## Cr3CN [Cmcm]
r2SCAN meta-GGA results
conventional cell volume: 183.0 Å³
number of formula units Z: 4

## HfSn2S2Te2Se2 [Cm]
rev-vdW-DF2 results
conventional cell volume: 487.6 Å³
number of formula units Z: 2